[DFT (r2SCAN)] Y2B3H (space group R-3m): r2SCAN resistivity of a square wire of width 8 nm at 300 K = 36.3 μΩ-cm
[DFT (r2SCAN)] SrPdPtH3 (space group I4mm): r2SCAN resistivity of a square wire of width 8 nm at 300 K = 40.8 μΩ-cm
[DFT (r2SCAN)] AcPtSi3 (space group I4mm): r2SCAN resistivity of a square wire of width 8 nm at 300 K = 26.2 μΩ-cm
[DFT (r2SCAN)] Zr6TcAs2 (space group P-62m): r2SCAN resistivity of a square wire of width 8 nm at 300 K = 78.7 μΩ-cm
[DFT (r2SCAN)] Sc3As2S (space group Immm): r2SCAN resistivity of a square wire of width 8 nm at 300 K = 29.5 μΩ-cm
[DFT (r2SCAN)] Ir2NbGa (space group I4/mmm): r2SCAN resistivity of a square wire of width 8 nm at 300 K = 26.0 μΩ-cm
[DFT (r2SCAN)] A15 Nb3Ir: r2SCAN resistivity of a square wire of width 8 nm at 300 K = 43.6 μΩ-cm
[DFT (r2SCAN)] Lu3Si5H (space group P-62m): r2SCAN resistivity of a square wire of width 8 nm at 300 K = 62.8 μΩ-cm
[DFT (r2SCAN)] Nb3GeH (space group P42/mmc): r2SCAN resistivity of a square wire of width 8 nm at 300 K = 126.8 μΩ-cm